DFT results

According to DFT (r2SCAN), tetragonal Fe4 Ni15 Zn1 in #123 has a magnetic moment per formula unit of 22.32 μB.
At the DFT (r2SCAN) level, tetragonal Al8 Ba3 Mg1 in #123 shows a magnetic moment per formula unit of 1.14 μB.